Computed values

r2SCAN+rVV10 run on rhombohedral La1 P1 Se1 Sr1 (space group R3m, #160) finished: elastic constant C11 = 109 GPa, elastic constant C12 = 31.2 GPa, elastic constant C13 = 38.5 GPa, elastic constant C33 = 93.5 GPa, elastic constant C44 = 44.6 GPa, elastic constant C14 = 12.7 GPa
r2SCAN run on monoclinic Ag2 Sc3 Zn4 (space group C2/m, #12) finished: elastic constant C11 = 141 GPa, elastic constant C12 = 61.0 GPa, elastic constant C13 = 63.0 GPa, elastic constant C22 = 178 GPa, elastic constant C23 = 58.9 GPa, elastic constant C33 = 123 GPa
r2SCAN+rVV10 run on rhombohedral ordered CaTe0.5S0.5 (space group R-3m, #166) finished: elastic constant C11 = 92.8 GPa, elastic constant C12 = 26.3 GPa, elastic constant C13 = 32.6 GPa, elastic constant C33 = 87.0 GPa, elastic constant C44 = 41.7 GPa, elastic constant C14 = 8.4 GPa
r2SCAN run on monoclinic As5 Sb1 Sc6 (space group C2/m, #12) finished: elastic constant C11 = 158 GPa, elastic constant C12 = 46.1 GPa, elastic constant C13 = 57.8 GPa, elastic constant C22 = 158 GPa, elastic constant C23 = 57.7 GPa, elastic constant C33 = 146 GPa
r2SCAN run on tetragonal Mn1 Pt4 (space group I4/m, #87) finished: elastic constant C16 = -15.7 GPa
r2SCAN run on monoclinic C3 Ta2 Zr2 (space group C2/m, #12) finished: elastic constant C11 = 372 GPa, elastic constant C12 = 124 GPa, elastic constant C13 = 149 GPa, elastic constant C22 = 429 GPa, elastic constant C23 = 99.6 GPa, elastic constant C33 = 447 GPa
r2SCAN run on La8CoNi2 (space group C2/m) finished: elastic constant C11 = 37.5 GPa, elastic constant C12 = 15.3 GPa, elastic constant C13 = 18.5 GPa, elastic constant C22 = 67.1 GPa, elastic constant C23 = 18.5 GPa, elastic constant C33 = 32.5 GPa
r2SCAN run on cubic Mg1 Ni2 Zr1 (space group Fm-3m, #225) finished: elastic constant C11 = 186 GPa, elastic constant C12 = 99.3 GPa, elastic constant C44 = 67.5 GPa
r2SCAN+rVV10 run on rhombohedral ordered Sr0.375Ca0.625Te (space group R-3m, #166) finished: elastic constant C11 = 71.6 GPa, elastic constant C12 = 20.1 GPa, elastic constant C13 = 27.1 GPa, elastic constant C33 = 65.0 GPa, elastic constant C44 = 33.0 GPa, elastic constant C14 = -10.0 GPa
r2SCAN run on YMg5Rh (space group Cmcm) finished: elastic constant C11 = 77.2 GPa, elastic constant C12 = 49.5 GPa, elastic constant C13 = 46.5 GPa, elastic constant C22 = 86.5 GPa, elastic constant C23 = 31.2 GPa, elastic constant C33 = 72.9 GPa
r2SCAN+rVV10 run on monoclinic Ba8 Ga1 N2 (space group C2/m, #12) finished: elastic constant C46 = -2.1 GPa
r2SCAN run on CoPd6Zn (space group P4/mmm) finished: elastic constant C11 = 207 GPa, elastic constant C12 = 166 GPa, elastic constant C13 = 151 GPa, elastic constant C33 = 207 GPa, elastic constant C44 = 72.3 GPa, elastic constant C66 = 84.3 GPa
r2SCAN run on La5C2Cl9 (space group P-1) finished: elastic constant C11 = 80.8 GPa, elastic constant C12 = 32.2 GPa, elastic constant C13 = 20.8 GPa, elastic constant C22 = 78.2 GPa, elastic constant C23 = 19.1 GPa, elastic constant C33 = 55.1 GPa
r2SCAN run on GdRuO4 (space group C2/c) finished: elastic constant C44 = 78.0 GPa, elastic constant C55 = 71.8 GPa, elastic constant C66 = 67.2 GPa, elastic constant C15 = -3.0 GPa, elastic constant C25 = 0.7 GPa, elastic constant C35 = -6.7 GPa
r2SCAN run on orthorhombic Co1 Mn1 Mo1 (space group Imma, #74) finished: elastic constant C11 = 391 GPa, elastic constant C12 = 98.8 GPa, elastic constant C13 = 137 GPa, elastic constant C22 = 444 GPa, elastic constant C23 = 119 GPa, elastic constant C33 = 409 GPa
r2SCAN run on orthorhombic Co1 Fe14 Ge1 (space group Cmmm, #65) finished: elastic constant C11 = 216 GPa, elastic constant C12 = 160 GPa, elastic constant C13 = 138 GPa, elastic constant C22 = 298 GPa, elastic constant C23 = 71.2 GPa, elastic constant C33 = 320 GPa
r2SCAN run on monoclinic Pd2 Pt8 Ru1 (space group C2/m, #12) finished: elastic constant C11 = 343 GPa, elastic constant C12 = 206 GPa, elastic constant C13 = 162 GPa, elastic constant C22 = 309 GPa, elastic constant C23 = 199 GPa, elastic constant C33 = 342 GPa
r2SCAN run on hexagonal Cu5 Ga1 (space group P-62m, #189) finished: elastic constant C11 = 228 GPa, elastic constant C12 = 144 GPa, elastic constant C13 = 95.0 GPa, elastic constant C33 = 271 GPa, elastic constant C44 = 44.5 GPa
r2SCAN run on orthorhombic Au1 Ca6 Zn5 (space group Cmmm, #65) finished: elastic constant C44 = 31.0 GPa, elastic constant C55 = 32.1 GPa, elastic constant C66 = 16.8 GPa
r2SCAN run on trigonal sodium hexafluoroplatinate (space group P321, #150) finished: elastic constant C11 = 54.1 GPa, elastic constant C12 = 28.2 GPa, elastic constant C13 = 29.2 GPa, elastic constant C33 = 35.7 GPa, elastic constant C44 = 16.6 GPa, elastic constant C14 = -0.3 GPa
r2SCAN+U+rVV10 run on monoclinic C6H10BaNiO11 (space group Cc, #9) finished: elastic constant C44 = 14.5 GPa, elastic constant C55 = 11.1 GPa, elastic constant C66 = 17.3 GPa, elastic constant C15 = 4.3 GPa, elastic constant C25 = 1.1 GPa, elastic constant C35 = 2.0 GPa
r2SCAN run on tetragonal Hf4 N4 Ta1 (space group I4/m, #87) finished: elastic constant C11 = 501 GPa, elastic constant C12 = 186 GPa, elastic constant C13 = 122 GPa, elastic constant C33 = 507 GPa, elastic constant C44 = 136 GPa, elastic constant C66 = 167 GPa
r2SCAN+rVV10 run on C14H14F2N2NiO10S2 (space group P-1) finished: elastic constant C45 = 0.2 GPa, elastic constant C46 = -0.7 GPa, elastic constant C56 = -0.6 GPa
r2SCAN run on monoclinic Ca2 Pt2 Sc1 (space group C2/c, #15) finished: elastic constant C44 = 26.3 GPa, elastic constant C55 = 28.1 GPa, elastic constant C66 = 28.2 GPa, elastic constant C15 = -19.0 GPa, elastic constant C25 = -2.8 GPa, elastic constant C35 = 0.4 GPa
r2SCAN+rVV10 run on rhombohedral Bi1 In2 Te1 (space group R-3m, #166) finished: elastic constant C11 = 76.1 GPa, elastic constant C12 = 34.7 GPa, elastic constant C13 = 41.1 GPa, elastic constant C33 = 71.8 GPa, elastic constant C44 = 28.1 GPa, elastic constant C14 = 10.4 GPa
r2SCAN run on orthorhombic In2 Ir1 Pt2 Sn1 Y3 (space group Amm2, #38) finished: elastic constant C44 = 45.1 GPa, elastic constant C55 = 51.9 GPa, elastic constant C66 = 54.2 GPa
r2SCAN+rVV10 run on monoclinic Bi2 Sb1 Te3 Y6 (space group C2/m, #12) finished: elastic constant C44 = 69.2 GPa, elastic constant C55 = 29.9 GPa, elastic constant C66 = 25.8 GPa, elastic constant C15 = 19.4 GPa, elastic constant C25 = -10.0 GPa, elastic constant C35 = -7.9 GPa
r2SCAN run on monoclinic Al2 Cu1 Zr2 (space group C2/m, #12) finished: elastic constant C44 = 99.4 GPa, elastic constant C55 = 56.2 GPa, elastic constant C66 = 73.3 GPa, elastic constant C15 = 1.9 GPa, elastic constant C25 = -4.7 GPa, elastic constant C35 = -1.3 GPa
r2SCAN run on rhombohedral Cr2 N1 Ru2 (space group R-3m, #166) finished: elastic constant C11 = 459 GPa, elastic constant C12 = 109 GPa, elastic constant C13 = 108 GPa, elastic constant C33 = 521 GPa, elastic constant C44 = 143 GPa, elastic constant C14 = 23.8 GPa
r2SCAN+rVV10 run on Ba3SrZn2 (space group P4mm) finished: elastic constant C11 = 35.5 GPa, elastic constant C12 = 8.9 GPa, elastic constant C13 = 8.1 GPa, elastic constant C33 = 26.0 GPa, elastic constant C44 = 8.3 GPa, elastic constant C66 = 13.5 GPa
r2SCAN run on Cu2InAlSe3S (space group P1) finished: elastic constant C45 = 0.3 GPa, elastic constant C46 = 0.1 GPa, elastic constant C56 = -0.6 GPa
r2SCAN run on monoclinic B5 H2 K1 O9 (space group P2_1/c, #14) finished: elastic constant C46 = 0.7 GPa